Simulation summary

Within r2SCAN meta-GGA, O₉Ti₄Tl₂ (C2/m, no. 12) is found to have a magnetic moment per formula unit of 0.00 μB.

Within HSE06 hybrid DFT, BFO₃Zr (P2₁/m, no. 11) is found to have a magnetic moment per formula unit of 0.00 μB.

Within r2SCAN+U, CsF₁₂Ni₃ (P-1, no. 2) is found to have a magnetic moment per formula unit of 1.00 μB.

F₄HTi (C2/m, no. 12) was studied in r2SCAN meta-GGA, where its magnetic moment per formula unit equals 1.00 μB.